Crystal & Symmetry & Method & Result \\
\hline
hexagonal delafossite ScCuO$_2$ & - & PET-OMAD-S (machine-learned potential) & C44 6.31 GPa; Hill-averaged Poisson ratio 0.399; v$_L$ (polycrystal) 6.298 km/s; v$_t$ (polycrystal) 2.587 km/s; Debye temperature Θ$_D$ from the average sound velocity 375.1 K \\
Ta$_2$NbC$_3$ & P-3m1, #164 & PET-OMat-S (machine-learned potential) & C44 210.2 GPa \\
chalcopyrite BeSiAs2 & I-42d & PET-OMat-S (machine-learned potential) & C44 67.67 GPa; Hill-averaged Poisson ratio 0.209; v$_L$ (polycrystal) 6.116 km/s; v$_t$ (polycrystal) 3.709 km/s; Debye temperature Θ$_D$ from the average sound velocity 454.4 K \\
Pb2SnS2Se & I4/mmm & DFT-LDA & C44 19.71 GPa; Hill-averaged Poisson ratio 0.266; v$_L$ (polycrystal) 3.813 km/s; v$_t$ (polycrystal) 2.153 km/s; Debye temperature Θ$_D$ from the average sound velocity 244.6 K \\
TaNbMo$_2$ & P4/mmm, #123 & PET-OMAD-S (machine-learned potential) & C44 40.97 GPa; Hill-averaged Poisson ratio 0.379; v$_L$ (polycrystal) 4.871 km/s; v$_t$ (polycrystal) 2.151 km/s; Debye temperature Θ$_D$ from the average sound velocity 285.1 K \\
Pd$_2$In$_3$ & P-3m1, #164 & PET-OMAD-S (machine-learned potential) & C44 35.05 GPa; Hill-averaged Poisson ratio 0.338; v$_L$ (polycrystal) 3.994 km/s; v$_t$ (polycrystal) 1.977 km/s; Debye temperature Θ$_D$ from the average sound velocity 244.9 K \\
Al$_2$PN & R3m, #160 & DFT (PBEsol) & C44 41.55 GPa; Hill-averaged Poisson ratio 0.301; calculated Vickers hardness (empirical relation) 7.752 GPa; v$_L$ (polycrystal) 8.104 km/s; v$_t$ (polycrystal) 4.326 km/s; Debye temperature Θ$_D$ from the average sound velocity 583.7 K \\
ScCuAs₂ (scandium copper arsenide) & P4/nmm & PET-OMAD-S (machine-learned potential) & C44 56.26 GPa; Hill-averaged Poisson ratio 0.269; v$_L$ (polycrystal) 5.112 km/s; v$_t$ (polycrystal) 2.872 km/s; Debye temperature Θ$_D$ from the average sound velocity 374.8 K \\